When MoO6Sr4 (space group #15) is calculated with r2SCAN+U shifted to the HSE06 gap, the long-wavelength index of refraction is 2.05, the high-frequency dielectric constant is 4.19, the refractive index at 589 nm is 2.05, the birefringence in the long-wavelength limit is 0.080, the birefringence at a wavelength of 589 nm is 0.201 and the threshold energy for direct absorption of 1 per micrometer is 1.83 eV.

We ran r2SCAN+rVV10 shifted to the HSE06 gap on AgCaSe3Y (space group #11) and found that its long-wavelength index of refraction is 2.62, its high-frequency dielectric constant is 6.85, its refractive index at 589 nm is 2.88, its birefringence in the long-wavelength limit is 0.032, its birefringence at a wavelength of 589 nm is 0.078 and its threshold energy for direct absorption of 1 per micrometer is 2.19 eV.

We ran r2SCAN+rVV10 shifted to the HSE06 gap on C4H21NO6 (space group #11) and found that its long-wavelength index of refraction is 1.50, its high-frequency dielectric constant is 2.24, its refractive index at 589 nm is 1.51, its birefringence in the long-wavelength limit is 0.007, its birefringence at a wavelength of 589 nm is 0.008 and its Vd is 76.

When NaTlMnCl4 (space group P21/m) is calculated with r2SCAN+U+rVV10 shifted to the HSE06 gap, the long-wavelength index of refraction is 1.80, the high-frequency dielectric constant is 3.23, the refractive index at 589 nm is 1.83, the birefringence in the long-wavelength limit is 0.064, the birefringence at a wavelength of 589 nm is 0.072 and the Vd is 30.

When RbInI2 (space group R-3m) is calculated with r2SCAN+rVV10 shifted to the HSE06 gap, the long-wavelength index of refraction is 2.05, the high-frequency dielectric constant is 4.22, the refractive index at 589 nm is 2.17, the birefringence in the long-wavelength limit is 0.022, the birefringence at a wavelength of 589 nm is 0.025 and the Vd is 12.

When C2H6Se2 (space group #43) is calculated with r2SCAN+rVV10 shifted to the HSE06 gap, the long-wavelength index of refraction is 1.92, the high-frequency dielectric constant is 3.68, the refractive index at 589 nm is 2.00, the birefringence in the long-wavelength limit is 0.386, the birefringence at a wavelength of 589 nm is 0.499 and the Vd is 13.

When Y2SiO4(CO3) (space group P-1) is calculated with r2SCAN shifted to the HSE06 gap, the long-wavelength index of refraction is 1.77, the high-frequency dielectric constant is 3.14, the refractive index at 589 nm is 1.79, the birefringence in the long-wavelength limit is 0.082, the birefringence at a wavelength of 589 nm is 0.086 and the Vd is 63. As measured, it has a refractive index of 1.824 (iimoriite, at 589 nm, triclinic mineral).

When KPbHF6 (space group P1) is calculated with r2SCAN shifted to the HSE06 gap, the long-wavelength index of refraction is 1.48, the high-frequency dielectric constant is 2.20, the refractive index at 589 nm is 1.50, the birefringence in the long-wavelength limit is 0.074, the birefringence at a wavelength of 589 nm is 0.078 and the Vd is 44.

When CdCsF6Hg (space group #12) is calculated with r2SCAN shifted to the HSE06 gap, the long-wavelength index of refraction is 1.79, the high-frequency dielectric constant is 3.20, the birefringence in the long-wavelength limit is 0.431, the birefringence at a wavelength of 589 nm is 0.464 and the threshold energy for direct absorption of 1 per micrometer is 1.92 eV.

We ran r2SCAN shifted to the HSE06 gap on BaO2Zn (space group #33) and found that its long-wavelength index of refraction is 1.91, its high-frequency dielectric constant is 3.66, its refractive index at 589 nm is 1.96, its birefringence in the long-wavelength limit is 0.070, its birefringence at a wavelength of 589 nm is 0.080 and its Vd is 28.

We ran r2SCAN shifted to the HSE06 gap on Na2O4S (space group #62) and found that its long-wavelength index of refraction is 1.52, its high-frequency dielectric constant is 2.31, its refractive index at 589 nm is 1.53, its birefringence in the long-wavelength limit is 0.007, its birefringence at a wavelength of 589 nm is 0.007 and its Vd is 84. In experiments on Na2O4S (Fddd), the refractive index is 1.485 (at 589 nm). In experiments on Na2O4S (thenardite, Fddd), the size of the birefringence is 0.015 (single crystal, at 589 nm).

We ran r2SCAN shifted to the HSE06 gap on LaO9P3 (space group #20) and found that its long-wavelength index of refraction is 1.59, its high-frequency dielectric constant is 2.52, its refractive index at 589 nm is 1.60, its birefringence in the long-wavelength limit is 0.027, its birefringence at a wavelength of 589 nm is 0.029 and its Vd is 83. When LaO9P3 (amorphous) is measured, the refractive index is 1.6 (at 546.06 nm, melt-quenched glass).

We ran r2SCAN+rVV10 shifted to the HSE06 gap on I6K2Te (space group #14) and found that its long-wavelength index of refraction is 2.52, its high-frequency dielectric constant is 6.37, its refractive index at 589 nm is 3.07, its birefringence in the long-wavelength limit is 0.024, its birefringence at a wavelength of 589 nm is 0.058 and its threshold energy for direct absorption of 1 per micrometer is 2.44 eV.

When Cl2Pb3Te2 (space group #12) is calculated with r2SCAN shifted to the HSE06 gap + SOC, the long-wavelength index of refraction is 3.42, the high-frequency dielectric constant is 11.7, the refractive index at 589 nm is 4.34, the birefringence in the long-wavelength limit is 1.101, the birefringence at a wavelength of 589 nm is 1.907 and the threshold energy for direct absorption of 1 per micrometer is 0.87 eV.

When Ba2MoN3 (space group #2) is calculated with r2SCAN shifted to the HSE06 gap, the long-wavelength index of refraction is 2.61, the high-frequency dielectric constant is 6.79, the refractive index at 589 nm is 2.89, the birefringence in the long-wavelength limit is 0.227, the birefringence at a wavelength of 589 nm is 0.407 and the threshold energy for direct absorption of 1 per micrometer is 1.46 eV.

We ran r2SCAN+rVV10 shifted to the HSE06 gap on C14H15Cl2NS (space group P-1) and found that its long-wavelength index of refraction is 1.77, its high-frequency dielectric constant is 3.13, its refractive index at 589 nm is 1.81, its birefringence in the long-wavelength limit is 0.219, its birefringence at a wavelength of 589 nm is 0.243 and its Vd is 28.